Calculated properties

HSE06 gives YbIn2Sb2 [P-3m1] an average DOS within approximately ±0.2 eV of the Fermi level of 0.477 states/eV per atom. HSE06+D3(BJ) gives a sheet of Ni2AsSe2 (two layers, turned 180°, Se over As) an average DOS within approximately ±0.2 eV of the Fermi level of 0.290 states/eV per atom. HSE06 predicts that iridium monoboride [P63/mmc] has an average DOS within approximately ±0.2 eV of the Fermi level of 0.114 states/eV per atom. r2SCAN predicts that dizirconium silicide [I4/mmm] has an average DOS within approximately ±0.2 eV of the Fermi level of 0.571 states/eV per atom. HSE06 gives Hf4CN [Cmmm] an average DOS within approximately ±0.2 eV of the Fermi level of 0.321 states/eV per atom, a Voigt–Reuss–Hill shear modulus of 117.2 GPa, a Young's modulus E in the Hill approximation of 293.2 GPa, a VRH Poisson's ratio of 0.251, a vL (polycrystal) of 5.222 km/s and a transverse sound velocity vt of the polycrystalline aggregate of 3.011 km/s. HSE06 predicts that TiTaNbCo [F-43m] (on the lattice of TiTaMoCo) has an average DOS within approximately ±0.2 eV of the Fermi level of 0.788 states/eV per atom, a degree of spin polarisation around EF of 1.01 % and a maximum spin magnetic moment on a single atom of 1.587 Bohr magnetons. r2SCAN gives Mn2Ir2Co2GaSi [P-4m2] (+1.5% biaxial strain in the (001) plane) an average DOS within approximately ±0.2 eV of the Fermi level of 0.340 states/eV per atom, a degree of spin polarisation around EF of 69.82 % and a maximum spin magnetic moment on a single atom of 3.482 Bohr magnetons. PBEsol gives Cu3Rh2Pt [P3m1] (on the lattice of Ru3Rh2Pt) an average DOS within approximately ±0.2 eV of the Fermi level of 1.180 states/eV per atom, a degree of spin polarisation around EF of -8.00 %, a maximum spin magnetic moment on a single atom of 0.301 Bohr magnetons, an intraband plasma frequency ωp (isotropic average) of 5.621 eV, an ab-plane unscreened plasma frequency of 6.149 eV and a Drude plasma frequency for light polarized along c of 4.377 eV. r2SCAN gives TiCoGe [P-62m] (-3.6% uniaxial strain along [11-20]) an average DOS within approximately ±0.2 eV of the Fermi level of 0.614 states/eV per atom, a degree of spin polarisation around EF of 18.03 %, a maximum spin magnetic moment on a single atom of 0.654 Bohr magnetons, a strain-induced change in total energy of 11.64 meV atom⁻¹ and an axial stress under uniaxial loading (tensile positive) of -7.672 GPa. PBEsol predicts that the (11-20) surface plane of Mn2AsSb [P-6m2] (5.6 Å film) has an average DOS within approximately ±0.2 eV of the Fermi level of 0.663 states/eV per atom, a degree of spin polarisation around EF of 7.29 % and a maximum spin magnetic moment on a single atom of 3.195 Bohr magnetons. MS-PBEl gives V5Ga4 [I4/mmm] an average DOS within approximately ±0.2 eV of the Fermi level of 0.473 states/eV per atom.